Calculated properties

Q: What does r²SCAN give for YCrGa5 (P4/mmm)?
A: The elastic stiffness constant C$_{11}$ is 147 GPa, the elastic stiffness constant C$_{12}$ is 13.4 GPa, the elastic stiffness constant C$_{13}$ is 57.4 GPa, the elastic stiffness constant C$_{33}$ is 139 GPa, the elastic stiffness constant C$_{44}$ is 59.8 GPa and the elastic stiffness constant C$_{66}$ is 34.6 GPa.

Q: What does r²SCAN give for rhombohedral Rh$_{10}$As$_4$P (R-3m, no. 166)?
A: The elastic stiffness constant C$_{11}$ is 315 GPa, the elastic stiffness constant C$_{12}$ is 154 GPa, the elastic stiffness constant C$_{13}$ is 179 GPa, the elastic stiffness constant C$_{33}$ is 291 GPa, the elastic stiffness constant C$_{44}$ is 111 GPa and the elastic stiffness constant C$_{14}$ is 37.9 GPa.

Q: What does r²SCAN give for orthorhombic Zn$_9$Mg$_2$La$_3$ (Immm, no. 71)?
A: The elastic stiffness constant C$_{11}$ is 131 GPa, the elastic stiffness constant C$_{12}$ is 51.6 GPa, the elastic stiffness constant C$_{13}$ is 27.0 GPa, the elastic stiffness constant C$_{22}$ is 97.2 GPa, the elastic stiffness constant C$_{23}$ is 43.1 GPa and the elastic stiffness constant C$_{33}$ is 103 GPa.

Task: estimate the r²SCAN result for monoclinic AgPd$_2$Ca$_8$ (Cm, no. 8) (remark: elastically unstable).
Answer: elastic stiffness constant C$_{44}$ 6.1 GPa, elastic stiffness constant C$_{55}$ 9.8 GPa, elastic stiffness constant C$_{66}$ 1.7 GPa, elastic stiffness constant C$_{15}$ -4.7 GPa, elastic stiffness constant C$_{25}$ 0.8 GPa and elastic stiffness constant C$_{35}$ 4.7 GPa

Task: estimate the r2SCAN+rVV10 result for trigonal Bi$_2$Ge$_2$Se$_5$ (P-3m1, no. 164).
Answer: elastic stiffness constant C$_{11}$ 97.5 GPa, elastic stiffness constant C$_{12}$ 23.6 GPa, elastic stiffness constant C$_{13}$ 22.9 GPa, elastic stiffness constant C$_{33}$ 48.8 GPa, elastic stiffness constant C$_{44}$ 24.2 GPa and elastic stiffness constant C$_{14}$ -10.7 GPa

Q: What does r2SCAN+U give for trigonal NbFe$_3$Ba$_3$Si$_2$O$_{14}$ (P321, no. 150)?
A: The elastic stiffness constant C$_{11}$ is 129 GPa, the elastic stiffness constant C$_{12}$ is 62.2 GPa, the elastic stiffness constant C$_{13}$ is 70.9 GPa, the elastic stiffness constant C$_{33}$ is 163 GPa, the elastic stiffness constant C$_{44}$ is 48.9 GPa and the elastic stiffness constant C$_{14}$ is 7.3 GPa.

Q: What does r²SCAN give for SrCa2WN4 (Pmn21)?
A: The elastic stiffness constant C$_{44}$ is 42.5 GPa, the elastic stiffness constant C$_{55}$ is 52.8 GPa and the elastic stiffness constant C$_{66}$ is 28.6 GPa.

Task: estimate the r²SCAN result for cubic GaLi$_3$N$_2$ (Ia-3, no. 206).
Answer: elastic stiffness constant C$_{11}$ 266 GPa, elastic stiffness constant C$_{12}$ 29.7 GPa and elastic stiffness constant C$_{44}$ 85.0 GPa

Q: What does r²SCAN give for monoclinic Rh$_3$GaO$_6$ (P2/m, no. 10)?
A: The elastic stiffness constant C$_{46}$ is 12.8 GPa.

Q: What does r²SCAN give for orthorhombic RuNiCoNb (Pmmm, no. 47)?
A: The elastic stiffness constant C$_{44}$ is 146 GPa, the elastic stiffness constant C$_{55}$ is 164 GPa and the elastic stiffness constant C$_{66}$ is 144 GPa.

Task: estimate the r²SCAN result for trigonal Al$_2$CaGe$_2$ (P-3m1, no. 164).
Answer: elastic stiffness constant C$_{11}$ 149 GPa, elastic stiffness constant C$_{12}$ 36.4 GPa, elastic stiffness constant C$_{13}$ 26.1 GPa, elastic stiffness constant C$_{33}$ 111 GPa, elastic stiffness constant C$_{44}$ 41.5 GPa and elastic stiffness constant C$_{14}$ 7.4 GPa

Q: What does r²SCAN give for rhombohedral InBiF$_6$ (R-3, no. 148)?
A: The elastic stiffness constant C$_{11}$ is 22.7 GPa, the elastic stiffness constant C$_{12}$ is -6.9 GPa, the elastic stiffness constant C$_{13}$ is 14.4 GPa, the elastic stiffness constant C$_{33}$ is 47.6 GPa, the elastic stiffness constant C$_{44}$ is 28.7 GPa and the elastic stiffness constant C$_{14}$ is -13.1 GPa.

Q: What does r²SCAN give for tetragonal AlGa$_{12}$Mg$_3$ (P4/mmm, no. 123)?
A: The elastic stiffness constant C$_{11}$ is 80.7 GPa, the elastic stiffness constant C$_{12}$ is 51.3 GPa, the elastic stiffness constant C$_{13}$ is 48.0 GPa, the elastic stiffness constant C$_{33}$ is 87.0 GPa, the elastic stiffness constant C$_{44}$ is 14.8 GPa and the elastic stiffness constant C$_{66}$ is 13.9 GPa.

Q: What does r²SCAN give for La2Cu4GaGe3 (P-4m2)?
A: The elastic stiffness constant C$_{11}$ is 175 GPa, the elastic stiffness constant C$_{12}$ is 46.9 GPa, the elastic stiffness constant C$_{13}$ is 80.1 GPa, the elastic stiffness constant C$_{33}$ is 144 GPa, the elastic stiffness constant C$_{44}$ is 69.7 GPa and the elastic stiffness constant C$_{66}$ is 50.1 GPa.

Q: What does r²SCAN give for orthorhombic FeV$_2$Ti (Immm, no. 71)?
A: The elastic stiffness constant C$_{44}$ is 114 GPa, the elastic stiffness constant C$_{55}$ is 65.9 GPa and the elastic stiffness constant C$_{66}$ is 70.6 GPa.

Q: What does r2SCAN+rVV10 give for monoclinic TaCr$_2$Se$_6$ (C2/m, no. 12)?
A: The elastic stiffness constant C$_{11}$ is 43.6 GPa, the elastic stiffness constant C$_{12}$ is 21.2 GPa, the elastic stiffness constant C$_{13}$ is 38.4 GPa, the elastic stiffness constant C$_{22}$ is 104 GPa, the elastic stiffness constant C$_{23}$ is 21.2 GPa and the elastic stiffness constant C$_{33}$ is 59.1 GPa.

Q: What does r²SCAN give for tetragonal AlGaCo$_2$ (P4/mmm, no. 123)?
A: The elastic stiffness constant C$_{11}$ is 258 GPa, the elastic stiffness constant C$_{12}$ is 146 GPa, the elastic stiffness constant C$_{13}$ is 131 GPa, the elastic stiffness constant C$_{33}$ is 332 GPa, the elastic stiffness constant C$_{44}$ is 141 GPa and the elastic stiffness constant C$_{66}$ is 151 GPa.

Q: What does r²SCAN give for monoclinic CaSr$_2$TeO$_6$ (P2$_1$/c, no. 14)?
A: The elastic stiffness constant C$_{44}$ is 67.8 GPa, the elastic stiffness constant C$_{55}$ is 61.2 GPa, the elastic stiffness constant C$_{66}$ is 73.8 GPa, the elastic stiffness constant C$_{15}$ is -1.7 GPa, the elastic stiffness constant C$_{25}$ is 7.6 GPa and the elastic stiffness constant C$_{35}$ is -9.7 GPa.

Task: estimate the r²SCAN result for MnCoP2 (Pmc21).
Answer: elastic stiffness constant C$_{11}$ 254 GPa, elastic stiffness constant C$_{12}$ 92.9 GPa, elastic stiffness constant C$_{13}$ 83.0 GPa, elastic stiffness constant C$_{22}$ 329 GPa, elastic stiffness constant C$_{23}$ 99.4 GPa and elastic stiffness constant C$_{33}$ 356 GPa

Q: What does r2SCAN+rVV10 give for monoclinic Pu$_2$PaCs$_3$S$_6$ (C2/m, no. 12)?
A: The elastic stiffness constant C$_{11}$ is 73.5 GPa, the elastic stiffness constant C$_{12}$ is 17.1 GPa, the elastic stiffness constant C$_{13}$ is 25.4 GPa, the elastic stiffness constant C$_{22}$ is 74.7 GPa, the elastic stiffness constant C$_{23}$ is 25.6 GPa and the elastic stiffness constant C$_{33}$ is 80.2 GPa.

Q: What does r²SCAN give for Pd2SrBaP2 (P-3m1, trigonal)?
A: The elastic stiffness constant C$_{11}$ is 142 GPa, the elastic stiffness constant C$_{12}$ is 78.3 GPa, the elastic stiffness constant C$_{13}$ is 39.0 GPa, the elastic stiffness constant C$_{33}$ is 111 GPa, the elastic stiffness constant C$_{44}$ is 31.5 GPa and the elastic stiffness constant C$_{14}$ is 3.1 GPa.

Q: What does r²SCAN give for triclinic ZnNaHP$_2$O$_7$ (P-1, no. 2)?
A: The elastic stiffness constant C$_{44}$ is 27.9 GPa, the elastic stiffness constant C$_{55}$ is 34.7 GPa, the elastic stiffness constant C$_{66}$ is 47.3 GPa, the elastic stiffness constant C$_{14}$ is -3.1 GPa, the elastic stiffness constant C$_{15}$ is 0.1 GPa and the elastic stiffness constant C$_{16}$ is 8.0 GPa.

Task: estimate the r²SCAN result for La2Co2SnC (Immm).
Answer: elastic stiffness constant C$_{11}$ 180 GPa, elastic stiffness constant C$_{12}$ 80.0 GPa, elastic stiffness constant C$_{13}$ 56.0 GPa, elastic stiffness constant C$_{22}$ 180 GPa, elastic stiffness constant C$_{23}$ 45.0 GPa and elastic stiffness constant C$_{33}$ 106 GPa

Q: What does r2SCAN+rVV10 give for orthorhombic MgGe$_2$Te$_3$ (Immm, no. 71)?
A: The elastic stiffness constant C$_{11}$ is 105 GPa, the elastic stiffness constant C$_{12}$ is 9.3 GPa, the elastic stiffness constant C$_{13}$ is 49.3 GPa, the elastic stiffness constant C$_{22}$ is 141 GPa, the elastic stiffness constant C$_{23}$ is 10.6 GPa and the elastic stiffness constant C$_{33}$ is 100 GPa.

Q: What does r2SCAN+U give for LiCrMo2O8 (P-1)?
A: The elastic stiffness constant C$_{45}$ is -2.9 GPa, the elastic stiffness constant C$_{46}$ is -4.3 GPa and the elastic stiffness constant C$_{56}$ is 1.7 GPa.

Q: What does r2SCAN+rVV10 give for orthorhombic Cs$_2$Te$_2$ (Pbam, no. 55)?
A: The elastic stiffness constant C$_{44}$ is 12.7 GPa, the elastic stiffness constant C$_{55}$ is 10.7 GPa and the elastic stiffness constant C$_{66}$ is 10.1 GPa.

Q: What does r²SCAN give for orthorhombic Al$_5$Ag$_7$Y (Imm2, no. 44)?
A: The elastic stiffness constant C$_{44}$ is 38.4 GPa, the elastic stiffness constant C$_{55}$ is 32.6 GPa and the elastic stiffness constant C$_{66}$ is 34.0 GPa.

Q: What does r²SCAN give for tetragonal AlGaCu$_2$Ir$_2$Ti$_2$ (P-4m2, no. 115)?
A: The elastic stiffness constant C$_{11}$ is 300 GPa, the elastic stiffness constant C$_{12}$ is 104 GPa, the elastic stiffness constant C$_{13}$ is 182 GPa, the elastic stiffness constant C$_{33}$ is 221 GPa, the elastic stiffness constant C$_{44}$ is 98.7 GPa and the elastic stiffness constant C$_{66}$ is 21.9 GPa.

Q: What does r²SCAN give for orthorhombic NbMg$_2$LaN$_4$ (Pmn2$_1$, no. 31)?
A: The elastic stiffness constant C$_{11}$ is 196 GPa, the elastic stiffness constant C$_{12}$ is 109 GPa, the elastic stiffness constant C$_{13}$ is 107 GPa, the elastic stiffness constant C$_{22}$ is 131 GPa, the elastic stiffness constant C$_{23}$ is 74.5 GPa and the elastic stiffness constant C$_{33}$ is 165 GPa.

Task: estimate the r2SCAN+U result for monoclinic FeMnY$_2$O$_6$ (P2$_1$/c, no. 14).
Answer: elastic stiffness constant C$_{46}$ -3.9 GPa

Q: What does r²SCAN give for orthorhombic InPt$_2$RhY$_3$Ge$_2$ (Amm2, no. 38)?
A: The elastic stiffness constant C$_{11}$ is 148 GPa, the elastic stiffness constant C$_{12}$ is 106 GPa, the elastic stiffness constant C$_{13}$ is 102 GPa, the elastic stiffness constant C$_{22}$ is 182 GPa, the elastic stiffness constant C$_{23}$ is 74.1 GPa and the elastic stiffness constant C$_{33}$ is 180 GPa.

Q: What does r²SCAN give for orthorhombic ZnSeO$_3$ (Pbca, no. 61)?
A: The elastic stiffness constant C$_{44}$ is 12.2 GPa, the elastic stiffness constant C$_{55}$ is 24.4 GPa and the elastic stiffness constant C$_{66}$ is 53.7 GPa.